Calculated properties

[r2SCAN] Cs₄SeS₅ (space group Cm): avg. 1NN shell distance (Cs site) = 3.826 Å
[r2SCAN+rVV10] Li₂TeCl₆ (space group P3̄1m): elastic stiffness C11 = 47.2 GPa, elastic stiffness C12 = 12.2 GPa, elastic stiffness C13 = 5.9 GPa, elastic stiffness C33 = 22.6 GPa, elastic stiffness C44 = 5.1 GPa, elastic stiffness C15 = 1.2 GPa
[r2SCAN+rVV10] TaN(100) [Fm3̄m]/Cu(111) [Fm3̄m] stack: interface separation energy = 2.27 J m⁻², shortest film–substrate distance = 2.56 Å, CPD = -1.81 eV
[r2SCAN+U] MoNdBa₂O₆ (space group P1̄): Ba-projected mean phonon frequency = 91 1/cm, Nd-projected mean phonon frequency = 151 1/cm, Mo-projected mean phonon frequency = 250 1/cm, O-projected mean phonon frequency = 349 1/cm
[r2SCAN] Sn₂Rh₂Sr (space group P4/nmm): ΔEf = -0.68 eV/atom
[r2SCAN] Cr₂₃C₆ (space group Fm3̄m): nearest-neighbour bond length d(Cr–C) = 2.13 Å, Cr–Cr nearest-neighbor distance = 2.42 Å
[r2SCAN] AuPd₃Sr₃ (space group C2/m): bulk resistivity times mean free path along the axis where the product is largest = 55.6 ×10⁻¹⁶ Ω m²
[r2SCAN] AgSr₂ (space group I4/mcm): electric field gradient Vzz at Sr = 4.20 ×10²¹ V/m², Sr quadrupolar asymmetry parameter ηQ = 0.23, Sr quadrupolar coupling constant CQ (absolute value) = 31.0 MHz, highest NQR transition frequency for Sr = 5.14 MHz, electric field gradient Vzz at Ag = -0.96 ×10²¹ V/m², Ag quadrupolar asymmetry parameter ηQ = 0.00